YNiAl2 (space group Cmcm) / PBEsol / volume of the conventional unit cell: 277.3 Å³ / number of formula units Z: 4
tetragonal Mo$_{2}$RhNi (space group I4/mmm, no. 139) / PBEsol / volume of the conventional unit cell: 108.5 Å³ / number of formula units Z: 2 / volume per atom: 13.57 Å³
tetragonal Ti$_{6}$CuRhPt$_{4}$ (space group I4/mmm, no. 139) / vdW-DF3-opt1 / volume of the conventional unit cell: 353.9 Å³ / number of formula units Z: 2
full-Heusler Co$_{2}$ZrGa / r²SCAN / volume of the conventional unit cell (16 atoms): 223.2 Å³ / volume per atom: 13.95 Å³
MgZnGaS3Cl (space group Pc) / HSE06 / volume of the conventional unit cell: 619.1 Å³ / number of formula units Z: 4
K3Li (space group Fm-3m) / r²SCAN / volume of the conventional unit cell: 947.6 Å³ / number of formula units Z: 4
FrNiGaF6 (space group Imma) / r2SCAN+U / volume of the conventional unit cell: 547.9 Å³ / number of atoms in the cell: 36 / volume per atom: 15.22 Å³
trigonal LiInHfBr$_{6}$ (space group P$\bar{3}$1c, no. 163) / r2SCAN+rVV10 / volume of the conventional unit cell: 567.4 Å³ / number of atoms in the cell: 18 / volume per atom: 31.52 Å³
hexagonal SrHgZn (space group P6$_{3}$/mmc, no. 194) / r²SCAN / volume of the conventional unit cell (6 atoms): 160.3 Å³ / volume per atom: 26.71 Å³
trigonal H$_{2}$NiO$_{2}$ (space group P$\bar{3}$m1, no. 164) / LDA+U / volume of the conventional unit cell: 35.58 Å³ / number of formula units Z: 1 / volume per atom: 7.116 Å³
rhombohedral KBe$_{2}$Zn$_{2}$P$_{3}$ (space group R$\bar{3}$m, no. 166) / r²SCAN / volume of the conventional unit cell (hexagonal axes, Z = 3): 433.7 Å³
monoclinic Ag$_{2}$Ga$_{2}$Te$_{3}$S (space group C2, no. 5) / r2SCAN+rVV10 / volume of the conventional unit cell: 442.1 Å³ / number of formula units Z: 2